{"compound": "Sc5MgGa3", "space_group": "P63/mcm", "system": "(10-10) surface", "method": "RPBE", "remark": "on the Sc2Ga side of (10−10), with the saddle 0.44 eV below the gas", "dissociative adsorption barrier of gas-phase H2O (RPBE) [eV]": 0.00}